We ran r2SCAN on CsPo2O6 (Fd-3m, No. 227) and found that its mean Bader charge (Cs) is 0.92 e, its mean Bader charge (Po) is 2.91 e and its mean Bader charge (O) is -1.12 e. When MoN (Pm-3m) is calculated with r2SCAN, the mean Bader charge (Mo) is 1.37 e and the mean Bader charge (N) is -1.37 e. We ran r2SCAN on Li3TeS3Br (R3m, No. 160) and found that its mean Bader charge (Li) is 0.89 e, its mean Bader charge (Te) is 1.19 e, its mean Bader charge (S) is -1.01 e and its mean Bader charge (Br) is -0.84 e. When NiGa3 (Cmcm) is calculated with r2SCAN, the mean Bader charge (Ni) is -0.61 e and the mean Bader charge (Ga) is 0.20 e. We ran r2SCAN+rVV10 on Mg3(PO4)2·8H2O (C2/c) and found that its mean Bader charge (Mg) is 1.78 e, its mean Bader charge (H) is 0.64 e, its mean Bader charge (P) is 3.87 e and its mean Bader charge (O) is -1.45 e. We ran r2SCAN on Ca2Rh3Si5 (C2/c) and found that its mean Bader charge (Ca) is 1.38 e, its mean Bader charge (Rh) is -1.19 e and its mean Bader charge (Si) is 0.16 e. We ran r2SCAN on MnIr3 (Cmmm) and found that its mean Bader charge (Mn) is 0.96 e and its mean Bader charge (Ir) is -0.32 e. When HoCrTeO6 (P-31c, No. 163) is calculated with r2SCAN+U, the mean Bader charge (Ho) is 2.32 e, the mean Bader charge (Cr) is 1.89 e, the mean Bader charge (Te) is 3.44 e and the mean Bader charge (O) is -1.28 e. We ran r2SCAN+U on Sr4FeSnO8 (P4/mmm) and found that its mean Bader charge (Sr) is 1.60 e, its mean Bader charge (Fe) is 1.94 e, its mean Bader charge (Sn) is 2.60 e and its mean Bader charge (O) is -1.37 e. When CePd3As2 (C2/m, No. 12) is calculated with r2SCAN, the mean Bader charge (Ce) is 1.63 e, the mean Bader charge (Pd) is -0.28 e and the mean Bader charge (As) is -0.39 e. When VRh2Pt3 (Fddd, No. 70) is calculated with r2SCAN, the mean Bader charge (V) is 1.38 e, the mean Bader charge (Rh) is 0.00 e and the mean Bader charge (Pt) is -0.46 e. We ran r2SCAN+rVV10 on Bi4InTe7 (P-3m1) and found that its mean Bader charge (Bi) is 0.75 e, its mean Bader charge (In) is 0.72 e and its mean Bader charge (Te) is -0.53 e. When Ba4CaInAl5 (P-6m2, No. 187) is calculated with r2SCAN, the mean Bader charge (Ba) is 1.04 e, the mean Bader charge (Ca) is 1.30 e, the mean Bader charge (In) is -2.17 e and the mean Bader charge (Al) is -0.66 e. We ran r2SCAN on Ba8PtAgAu2 (P2/m, No. 10) and found that its mean Bader charge (Ba) is 0.92 e, its mean Bader charge (Pt) is -2.04 e, its mean Bader charge (Ag) is -1.65 e and its mean Bader charge (Au) is -1.83 e. When Ta3VO8 (Cm, No. 8) is calculated with r2SCAN+U, the mean Bader charge (Ta) is 2.84 e, the mean Bader charge (V) is 1.64 e and the mean Bader charge (O) is -1.27 e. When Ba3TiAs4 (Pnma, No. 62) is calculated with r2SCAN+rVV10, the mean Bader charge (Ba) is 1.31 e, the mean Bader charge (Ti) is 1.43 e and the mean Bader charge (As) is -1.34 e. When LaNi5Sn (P63/mmc, No. 194) is calculated with r2SCAN, the mean Bader charge (La) is 1.39 e, the mean Bader charge (Ni) is -0.31 e and the mean Bader charge (Sn) is 0.14 e. We ran r2SCAN on HfNi2Cu (I4/mmm) and found that its mean Bader charge (Hf) is 1.58 e, its mean Bader charge (Ni) is -0.59 e and its mean Bader charge (Cu) is -0.39 e. When Zr4C3 (C2/m, No. 12) is calculated with r2SCAN, the mean Bader charge (Zr) is 1.61 e and the mean Bader charge (C) is -2.15 e. We ran r2SCAN on Ca2NiGe2 (C2/m, No. 12) and found that its mean Bader charge (Ca) is 1.35 e, its mean Bader charge (Ni) is -0.56 e and its mean Bader charge (Ge) is -1.07 e. We ran r2SCAN on CsGd2Cu3S5 (Cmcm, No. 63) and found that its mean Bader charge (Cs) is 0.80 e, its mean Bader charge (Gd) is 1.88 e, its mean Bader charge (Cu) is 0.45 e and its mean Bader charge (S) is -1.18 e. We ran r2SCAN on SrCu2Se2 (P-3m1, No. 164) and found that its mean Bader charge (Sr) is 1.45 e, its mean Bader charge (Cu) is 0.37 e and its mean Bader charge (Se) is -1.10 e. We ran r2SCAN on Ba3AgTa2O9 (C2/m, No. 12) and found that its mean Bader charge (Ag) is 1.06 e, its mean Bader charge (Ba) is 1.61 e, its mean Bader charge (Ta) is 2.95 e and its mean Bader charge (O) is -1.31 e. We ran r2SCAN on TiMoPt2 (P4/mmm, No. 123) and found that its mean Bader charge (Ti) is 1.47 e, its mean Bader charge (Mo) is 0.58 e and its mean Bader charge (Pt) is -1.02 e.